Computed values

- Al3 As2 P1 [Imm2, No. 44], under uniaxial strain of -1% in the [100] direction: DFT (PBE) longest As bond length in the first coordination shell 2.479 Å, average Poisson strain 0.243 %